Zr₂NiIr₃ in R-3m by DFT-PBEsol -> volume of the unit cell (hexagonal axes) 283.2 Å³, number of formula units Z 3, volume per atom 15.73 Å³
Zr₃V₂ZnSb₃ in P6₃/mcm by DFT-PBE -> volume of the unit cell 346.5 Å³, number of formula units Z 2
Mn₂Ni₅Ga in I4/mmm by DFT (r2SCAN) -> volume of the unit cell (Z = 2) 183.4 Å³
La₂Pt₂O₇ in Fd-3m by DFT-PBE -> volume of the unit cell 1199 Å³, number of formula units Z 8, volume per atom 13.62 Å³
GaAlO3 in R32 by DFT (r2SCAN) -> volume of the unit cell (hexagonal axes, Z = 6) 272.9 Å³
Ti2TcB2 in Immm by DFT (r2SCAN) -> volume of the unit cell 113.2 Å³, number of formula units Z 2
Mg₃Au₂In in Pmc2₁ by DFT (r2SCAN) -> volume of the unit cell 235.2 Å³, number of formula units Z 2, volume per atom 19.60 Å³
Al₂NP in R3m by SevenNet-l3i5 (machine-learned potential) -> volume of the unit cell (hexagonal axes, 12 atoms) 177.3 Å³, volume per atom 14.77 Å³
ordered Sc₀.₅Al₀.₅N in R-3m by r2SCAN+rVV10 -> volume of the unit cell (hexagonal axes, 12 atoms) 117.1 Å³, volume per atom 9.760 Å³
V₂O₅ in I4/mmm by MACE-MPA-0 (machine-learned potential) -> volume of the unit cell 224.7 Å³, number of atoms in the cell 14, volume per atom 16.05 Å³
Nd₅Fe₂O₁₂ in C2 by r2SCAN+U -> volume of the unit cell 537.3 Å³, number of atoms in the cell 38
LaCuO₃ in Pm-3m by DFT-PBEsol -> volume of the unit cell 55.77 Å³, number of atoms in the cell 5, volume per atom 11.15 Å³
KSnSb in P3m1 by DFT-PBEsol -> volume of the unit cell 107.0 Å³, number of formula units Z 1, volume per atom 35.65 Å³
CaEuN in R3m by r2SCAN+rVV10 -> volume of the unit cell (hexagonal axes) 216.3 Å³, number of formula units Z 3, volume per atom 24.03 Å³
WNbAl10 in P312 by DFT-PBEsol -> volume of the unit cell (12 atoms) 186.8 Å³
Pb₂ZrO₅ in P2₁/c by r2SCAN+rVV10 -> volume of the unit cell (Z = 8) 906.2 Å³
GeSi₄ in R-3m by Tersoff (force field) -> volume of the unit cell (hexagonal axes) 615.5 Å³, number of formula units Z 6
Mg₂Zn₂S₃Se in R-3m by PET-OMat-S (machine-learned potential) -> volume of the unit cell (hexagonal axes) 430.8 Å³, number of atoms in the cell 24
CaPO₃F in P-3m1 by DFT (r2SCAN) -> volume of the unit cell 172.3 Å³, number of formula units Z 2, volume per atom 14.36 Å³
ZrSi in Fm-3m by r2SCAN+rVV10 -> volume of the unit cell 156.8 Å³, number of atoms in the cell 8
LaBi(PO4)2 in I-4m2 by DFT (r2SCAN) -> volume of the unit cell 322.8 Å³, number of formula units Z 2
YMoBO₆ in P2₁ by DFT (r2SCAN) -> volume of the unit cell 210.2 Å³, number of formula units Z 2
Cu6AlSn in P-6m2 by PET-OMat-S (machine-learned potential) -> volume of the unit cell 107.5 Å³, number of atoms in the cell 8
Sn2Pb2SSe2Te in Pmm2 by hybrid DFT (HSE06) -> volume of the unit cell (8 atoms) 238.5 Å³